r²SCAN predicts that Ta3V intermetallic (Cmcm) has a resistivity × MFP, worst axis of 11.9 ×10⁻¹⁶ Ω m².
r²SCAN gives La8MgCo2 intermetallic (C2/m) a resistivity × MFP, worst axis of 36.6 ×10⁻¹⁶ Ω m² and a transport spin polarisation of 3 %.
r²SCAN predicts that Pd8AlBi2 intermetallic (C2/m) has a resistivity × MFP, worst axis of 19.1 ×10⁻¹⁶ Ω m².
r²SCAN predicts that CoFeS4 (P2/m) has a resistivity × MFP, worst axis of 49.6 ×10⁻¹⁶ Ω m² and a transport spin polarisation of 100 %.
r²SCAN+rVV10 predicts that TlAc3O3 (C2/m) has a resistivity × MFP, worst axis of 663 ×10⁻¹⁶ Ω m².
r²SCAN+rVV10 predicts that Na8I3Br4 (C2/m) has a resistivity × MFP, worst axis of 562 ×10⁻¹⁶ Ω m² and a transport spin polarisation of -17 %.
r²SCAN gives magnesium aluminum boride (Mg2AlB6) (Pbam) a resistivity × MFP, worst axis of 53.4 ×10⁻¹⁶ Ω m².
r²SCAN gives Ca3Cu2Al7 intermetallic (R-3m) a resistivity × MFP, worst axis of 24.8 ×10⁻¹⁶ Ω m².
r²SCAN predicts that Ni3SeTe (P2_1/m) has a resistivity × MFP, worst axis of 26.5 ×10⁻¹⁶ Ω m².
r²SCAN gives Ca6Au5Ge (Cmmm) a resistivity × MFP, worst axis of 17.8 ×10⁻¹⁶ Ω m².
r²SCAN gives SrPd4Ag2 intermetallic (I4/mmm) a resistivity × MFP, worst axis of 23.0 ×10⁻¹⁶ Ω m².
r²SCAN predicts that ytterbium yttrium silver sulfide (YbYAgS3) (C2/m) has a resistivity × MFP, worst axis of 385 ×10⁻¹⁶ Ω m².
r²SCAN gives InGa6Sn2 intermetallic (C2/m) a resistivity × MFP, worst axis of 20.3 ×10⁻¹⁶ Ω m².
r²SCAN predicts that FeCoNi2 intermetallic (Cmmm) has a resistivity × MFP, worst axis of 8.88 ×10⁻¹⁶ Ω m² and a transport spin polarisation of 64 %.
r²SCAN predicts that MnCo2Zn2 intermetallic (R-3m) has a resistivity × MFP, worst axis of 13.9 ×10⁻¹⁶ Ω m² and a transport spin polarisation of 70 %.
r²SCAN predicts that TiIn2 (Cmmm) has a resistivity × MFP, worst axis of 28.6 ×10⁻¹⁶ Ω m².